Calculated properties

revPBE run on Fe12SrO19 (space group P6_3/mmc) finished: net moment per formula unit = 20.00 μB
r2SCAN+U run on elpasolite CrKCs2F6 finished: net moment per formula unit = 3.0 μB
r²SCAN run on Ga26PtAs27 (space group F-43m) finished: net moment per formula unit = 0.00 μB
r2SCANh run on AgMg23W7TcO48 (space group P1) finished: net moment per formula unit = 0.00 μB
GGA-PBEsol run on Cr7CaO12 (space group Im-3) (remark: another spin order may be lower) finished: net moment per formula unit = 20.0 μB
HISS run on Cr2TiTe6 (space group C2/m) finished: net moment per formula unit = 5.40 μB
r²SCAN run on Bi2Cd3O6 (space group P-1) finished: net moment per formula unit = 0.00 μB
r2SCAN+rVV10 run on zircon-type NbBO4 finished: net moment per formula unit = 0.00 μB
r²SCAN run on Nb12Ge3Sb (space group Cmmm) finished: net moment per formula unit = 0.00 μB
LAK run on L12 Pt3Ni (remark: not the ground state) finished: net moment per formula unit = 2.23 μB
PBEsol+SOC run on GaAlNp (space group P3m1) (remark: another spin order may be lower) finished: net moment per formula unit = 3.05 μB
r2SCAN+rVV10 run on SnZn2SiN4 (space group Pc) finished: net moment per formula unit = 0.00 μB
r²SCAN run on ScZnCu3S4 (space group R3m) finished: net moment per formula unit = 0.00 μB
GGA-PBEsol run on Ir3Os12La4As49 (space group R-3) finished: net moment per formula unit = 0.00 μB
LDA run on Mn2CuCd (space group F-43m) finished: net moment per formula unit = 0.22 μB
r²SCAN run on Cr2LiTe2O10 (space group C2/m) (remark: another spin order may be lower) finished: net moment per formula unit = 5.00 μB
GGA-PBEsol run on K2Au3Tl (space group P63/mmc) finished: net moment per formula unit = 0.00 μB
r2SCAN+rVV10 run on CsCl-type RuSc finished: net moment per formula unit = 0.00 μB
WC run on Cu2MnSnS4 (space group Fmm2) finished: net moment per formula unit = 0.00 μB
r2SCANh run on TiGeO4 (space group P2/c) finished: net moment per formula unit = 0.00 μB
r2SCANh run on In32BP31 (space group P-43m) finished: net moment per formula unit = 0.00 μB
r²SCAN run on ScIn5O4 (space group P4/nmm) finished: net moment per formula unit = 0.00 μB
r²SCAN run on BiTlO2 (space group Pm) finished: net moment per formula unit = 0.00 μB
r2SCAN+rVV10 run on GdSeBr (space group Pmmn) finished: net moment per formula unit = 0.00 μB